Calculated properties

Q: What does SCAN give for tetragonal Ti-Au-Cu compound Ti2AuCu (P4mm)?
A: The volume of the conventional unit cell is 61.39 Å³ and the number of atoms in the cell is 4.

Task: estimate the MACE-MPA-0 (machine-learned potential) result for tetragonal zirconium chromium germanide ZrCrGe (I4/mmm) (remark: not the ground state).
Answer: unit cell volume 198.7 Å³, number of formula units Z 4 and volume per atom 16.56 Å³

Q: What does r2SCAN+U give for trigonal lithium gold chromium oxide LiAuCr2O4 (P-3m1)?
A: The unit cell volume (8 atoms) is 82.72 Å³.

Q: What does MACE-MPA-0 (machine-learned potential) give for tetragonal tantalum niobium telluride TaNbTe8 (P422)?
A: The cell volume V is 296.7 Å³ and the number of formula units Z is 1.